1. NbNi8RhAl2 [P4/mmm, no. 123]: DFT-r2SCAN V_zz(Nb) 0.46 ×10²¹ V/m², quadrupole asymmetry parameter for niobium 0.00, absolute value of eQV_zz/h at the niobium nucleus 3.53 MHz, max. NQR freq. (Nb) 0.588 MHz, V_zz(Rh) -10.4 ×10²¹ V/m², quadrupole asymmetry parameter for rhodium 0.00
2. Cu2AlF6 [Pnnm, no. 58]: DFT-HSE06 max abs(m) in Cu atomic spheres 0.44 μ_B